Simulation summary

Formula, Symmetry, Theory, Result, experiment
monoclinic RbZnIBr2, P21/m, r2SCAN+rVV10 shifted to the HSE06 gap, long-wavelength limit of the optical refractive index n_∞ 1.80; ε_∞ 3.25; n at 589 nm 1.84; birefringence Δn at long wavelengths 0.088; optical anisotropy Δn (589 nm) 0.100; ν_d 27, -
cubic CaNpF6, Fm-3m, r2SCAN shifted to the HSE06 gap, long-wavelength limit of the optical refractive index n_∞ 1.38; ε_∞ 1.91; n at 589 nm 1.39; ν_d 76; direct absorption onset at α = 1 μm⁻¹ 7.90 eV; calculated absorption onset relative to the band gap 3.66 eV, -
cubic CaCu3Sn4O12, Im-3, r2SCAN shifted to the HSE06 gap, long-wavelength limit of the optical refractive index n_∞ 2.03; ε_∞ 4.14; n at 589 nm 2.09; ν_d 24; direct absorption onset at α = 1 μm⁻¹ 3.70 eV; calculated absorption onset relative to the band gap 0.54 eV, -
stannite CuZn2InS4, I-42m, r2SCAN shifted to the HSE06 gap, long-wavelength limit of the optical refractive index n_∞ 2.44; ε_∞ 5.97; n at 589 nm 2.72; birefringence Δn at long wavelengths 0.026; optical anisotropy Δn (589 nm) 0.090; direct absorption onset at α = 1 μm⁻¹ 2.08 eV, -
monoclinic Rb2Ag2ThTe4, C2/m, r2SCAN+rVV10 shifted to the HSE06 gap, long-wavelength limit of the optical refractive index n_∞ 2.64; ε_∞ 6.96; n at 589 nm 3.06; birefringence Δn at long wavelengths 0.166; optical anisotropy Δn (589 nm) 0.299; direct absorption onset at α = 1 μm⁻¹ 2.03 eV, -
monoclinic tricalcium uranate, P21/c, r2SCAN shifted to the HSE06 gap, long-wavelength limit of the optical refractive index n_∞ 1.93; ε_∞ 3.72; n at 589 nm 1.97; birefringence Δn at long wavelengths 0.029; optical anisotropy Δn (589 nm) 0.029; ν_d 34, -
vivianite (Fe3(PO4)2·8H2O), -, r2SCAN+U+rVV10 shifted to the HSE06 gap, long-wavelength limit of the optical refractive index n_∞ 1.63; ε_∞ 2.66; n at 589 nm 1.65; birefringence Δn at long wavelengths 0.031; optical anisotropy Δn (589 nm) 0.032; ν_d 62, "refractive index 1.579, size of the birefringence 0.054 (vivianite, single crystal, at 589 nm)"
Rb2CrTiS4, Fddd, r2SCAN+rVV10 shifted to the HSE06 gap, long-wavelength limit of the optical refractive index n_∞ 2.14; ε_∞ 4.58; n at 589 nm 2.21; birefringence Δn at long wavelengths 0.358; optical anisotropy Δn (589 nm) 0.470; direct absorption onset at α = 1 μm⁻¹ 1.74 eV, -
Y2W2O9, P21/c, r2SCAN shifted to the HSE06 gap, long-wavelength limit of the optical refractive index n_∞ 2.16; ε_∞ 4.67; n at 589 nm 2.22; birefringence Δn at long wavelengths 0.103; optical anisotropy Δn (589 nm) 0.120; ν_d 28, -
monoclinic PaS4I, P21/m, r2SCAN+rVV10 shifted to the HSE06 gap, long-wavelength limit of the optical refractive index n_∞ 2.48; ε_∞ 6.17; n at 589 nm 2.89; birefringence Δn at long wavelengths 0.453; optical anisotropy Δn (589 nm) 0.636; direct absorption onset at α = 1 μm⁻¹ 2.11 eV, -
tetragonal BaCa2BiAs, P4mm, r2SCAN+rVV10 shifted to the HSE06 gap, long-wavelength limit of the optical refractive index n_∞ 2.70; ε_∞ 7.29; n at 589 nm 3.53; birefringence Δn at long wavelengths 0.060; optical anisotropy Δn (589 nm) 0.084; direct absorption onset at α = 1 μm⁻¹ 1.95 eV, -
monoclinic Sr2PtSbO6, C2/m, r2SCAN shifted to the HSE06 gap, long-wavelength limit of the optical refractive index n_∞ 2.23; ε_∞ 4.97; n at 589 nm 3.72; birefringence Δn at long wavelengths 0.503; optical anisotropy Δn (589 nm) 3.551; direct absorption onset at α = 1 μm⁻¹ 1.96 eV, -
rhombohedral RbLaTeSe, R3m, r2SCAN+rVV10 shifted to the HSE06 gap, long-wavelength limit of the optical refractive index n_∞ 2.33; ε_∞ 5.44; n at 589 nm 2.54; birefringence Δn at long wavelengths 0.130; optical anisotropy Δn (589 nm) 0.206; direct absorption onset at α = 1 μm⁻¹ 2.91 eV, -
Sr2YNi2GaO7, Ima2, r2SCAN+U shifted to the HSE06 gap, long-wavelength limit of the optical refractive index n_∞ 1.94; ε_∞ 3.78; n at 589 nm 1.99; birefringence Δn at long wavelengths 0.013; optical anisotropy Δn (589 nm) 0.019; ν_d 27, -
tetragonal CdZn4O5, I-4m2, r2SCAN shifted to the HSE06 gap, long-wavelength limit of the optical refractive index n_∞ 2.06; ε_∞ 4.25; n at 589 nm 2.36; birefringence Δn at long wavelengths 0.020; optical anisotropy Δn (589 nm) 0.086; direct absorption onset at α = 1 μm⁻¹ 1.90 eV, -
orthorhombic Cs3KAu2O, Immm, r2SCAN shifted to the HSE06 gap, long-wavelength limit of the optical refractive index n_∞ 1.99; ε_∞ 3.96; n at 589 nm 2.19; birefringence Δn at long wavelengths 0.182; optical anisotropy Δn (589 nm) 0.460; direct absorption onset at α = 1 μm⁻¹ 1.93 eV, -
K3ScF6, P21/c, r2SCAN shifted to the HSE06 gap, long-wavelength limit of the optical refractive index n_∞ 1.42; ε_∞ 2.00; n at 589 nm 1.42; birefringence Δn at long wavelengths 0.003; optical anisotropy Δn (589 nm) 0.003; ν_d 90, -
rhombohedral TlAcS2, R-3m, r2SCAN+rVV10 shifted to the HSE06 gap, long-wavelength limit of the optical refractive index n_∞ 2.47; ε_∞ 6.11; n at 589 nm 2.64; birefringence Δn at long wavelengths 0.015; optical anisotropy Δn (589 nm) 0.016; ν_d 11, -
SrCr(PO4)2, P-1, r2SCAN+U shifted to the HSE06 gap, long-wavelength limit of the optical refractive index n_∞ 1.94; ε_∞ 3.75; n at 589 nm 2.07; birefringence Δn at long wavelengths 0.271; optical anisotropy Δn (589 nm) 0.493; direct absorption onset at α = 1 μm⁻¹ 1.83 eV, -
C3H5KN4O3S, P21/c, r2SCAN+rVV10 shifted to the HSE06 gap, long-wavelength limit of the optical refractive index n_∞ 1.61; ε_∞ 2.59; n at 589 nm 1.62; birefringence Δn at long wavelengths 0.116; optical anisotropy Δn (589 nm) 0.122; ν_d 60, -
rhombohedral K2TlRhCl6, R-3, r2SCAN+rVV10 shifted to the HSE06 gap, long-wavelength limit of the optical refractive index n_∞ 1.99; ε_∞ 3.96; n at 589 nm 2.12; birefringence Δn at long wavelengths 0.049; optical anisotropy Δn (589 nm) 0.070; ν_d 7.8, -
CaTiN2, R-3m, r2SCAN shifted to the HSE06 gap, long-wavelength limit of the optical refractive index n_∞ 3.09; ε_∞ 9.56; n at 589 nm 4.10; birefringence Δn at long wavelengths 0.292; optical anisotropy Δn (589 nm) 0.177; direct absorption onset at α = 1 μm⁻¹ 2.06 eV, -
Ba2SrNpO6, P21/c, r2SCAN shifted to the HSE06 gap, long-wavelength limit of the optical refractive index n_∞ 1.93; ε_∞ 3.71; n at 589 nm 1.96; birefringence Δn at long wavelengths 0.015; optical anisotropy Δn (589 nm) 0.015; ν_d 38, -
rhombohedral C18H48GeSi4, R3, r2SCAN+rVV10 shifted to the HSE06 gap, long-wavelength limit of the optical refractive index n_∞ 1.68; ε_∞ 2.81; n at 589 nm 1.70; birefringence Δn at long wavelengths 0.003; optical anisotropy Δn (589 nm) 0.005; ν_d 36, -